Calculated properties

According to r2SCAN+U, Cl₁₈Nb₆Rb₂V (space group R-3) (at 300 kelvin) has a 50% thermal conductivity accumulation frequency of 31 1/cm and a 90% thermal conductivity accumulation frequency of 102 1/cm.

According to r2SCAN+U, tetragonal Cr₂CuO₄ (space group I4₁/amd) (at 300 kelvin) has a 50% thermal conductivity accumulation frequency of 77 1/cm and a 90% thermal conductivity accumulation frequency of 284 1/cm.

At the r2SCAN+rVV10 level, AuNa₂Sb (space group Cmcm) (at 300 kelvin) shows a 50% thermal conductivity accumulation frequency of 25 1/cm and a 90% thermal conductivity accumulation frequency of 119 1/cm.

According to r2SCAN+U, MgNiO₆Si₂ (space group C2/c) (at 300 kelvin) has a 50% thermal conductivity accumulation frequency of 94 1/cm and a 90% thermal conductivity accumulation frequency of 258 1/cm.

According to r2SCAN, IrNaNd₂O₆ (space group P2₁/c) (at 300 kelvin) has a 50% thermal conductivity accumulation frequency of 49 1/cm and a 90% thermal conductivity accumulation frequency of 145 1/cm.

According to r2SCAN, TlPO4 (space group Cmcm) (at 300 K) has a 50% thermal conductivity accumulation frequency of 54 1/cm and a 90% thermal conductivity accumulation frequency of 194 1/cm.

According to r2SCAN, La₆O₁₂Te (space group R-3) (at 300 kelvin) has a 50% thermal conductivity accumulation frequency of 55 1/cm and a 90% thermal conductivity accumulation frequency of 128 1/cm.

According to r2SCAN, BLa₃O₉W (space group P6₃) (at 300 kelvin) has a 50% thermal conductivity accumulation frequency of 49 1/cm and a 90% thermal conductivity accumulation frequency of 325 1/cm.

According to r2SCAN, ilmenite-type MgSnO3 (space group R-3) (at 300 K) has a 50% thermal conductivity accumulation frequency of 70 1/cm and a 90% thermal conductivity accumulation frequency of 216 1/cm.

At the r2SCAN level, β-Y2Si2O7 (space group C2/m) (at 600 K) shows a 50% thermal conductivity accumulation frequency of 78 1/cm and a 90% thermal conductivity accumulation frequency of 353 1/cm.

At the r2SCAN+rVV10 level, BaSiS3 (space group C2/c) (at 300 K) shows a 50% thermal conductivity accumulation frequency of 26 1/cm and a 90% thermal conductivity accumulation frequency of 53 1/cm.

According to r2SCAN, P₂S₇Zn₂ (space group C2) (at 300 kelvin) has a 50% thermal conductivity accumulation frequency of 39 1/cm and a 90% thermal conductivity accumulation frequency of 66 1/cm.

At the r2SCAN level, Ca3La3(BO3)5 (space group P63mc) (at 600 K) shows a 50% thermal conductivity accumulation frequency of 50 1/cm and a 90% thermal conductivity accumulation frequency of 240 1/cm.

According to r2SCAN+U, MgMnO₆Y₂ (space group P2₁/c) (at 600 kelvin) has a 50% thermal conductivity accumulation frequency of 73 1/cm and a 90% thermal conductivity accumulation frequency of 252 1/cm.

At the r2SCAN level, SrAlIO6 (space group P-31c) (at 600 K) shows a 50% thermal conductivity accumulation frequency of 76 1/cm and a 90% thermal conductivity accumulation frequency of 213 1/cm.

According to r2SCAN, AlB₆BiO₁₈Sr₆ (space group R-3) (at 600 kelvin) has a 50% thermal conductivity accumulation frequency of 51 1/cm and a 90% thermal conductivity accumulation frequency of 195 1/cm.